Computed values

Tl2Mg2S3 in R-3m
functional: r²SCAN
total magnetic moment: 0.00 μB per formula unit

Co2 Er1 Zr1 in P4/mmm, #123
functional: PBEsol+U
remark: another spin order may be lower
total magnetic moment: 3.91 μB/formula unit

Br1 Cl1 Te2 in C2/m, #12
functional: HSE06+D3
magnetic moment per formula unit: 0.00 μB

Au2 F12 Mg1 in P-4m2, #115
functional: r²SCAN+rVV10
magnetic moment per formula unit: 0.00 μB

Au1 Co7 in Fm-3m, #225
functional: r²SCAN
remark: another spin order may be lower
magnetic moment: 13.16 μB/formula unit

B1 Eu1 Ga2 Ru2 in P4/mmm, #123
functional: r²SCAN
magnetic moment: 0.00 μB/formula unit

Cr3AuZn2 in P-3m1
functional: GGA-PBEsol
remark: another spin order may be lower
net moment per formula unit: 10.32 μB

K1 Ni2 P4 in Fddd, #70
functional: GGA-PBE
magnetic moment per formula unit: 0.00 μB

Au1 Ni1 in R-3m, #166
functional: MS-B86bl
remark: another spin order may be lower
net moment: 0.81 μB per formula unit

Eu4 O10 Ti3 in I4/mmm, #139
functional: GGA-PBE
total magnetic moment per formula unit: 27.71 μB

Al1 Be1 Cd1 Cu1 Te4 in I-4, #82
functional: r²SCAN+rVV10
total spin moment per formula unit: 0.00 μB

HfWV2Si4 in Pm
functional: GGA-PBE
remark: another spin order may be lower
magnetic moment: 0.63 μB per formula unit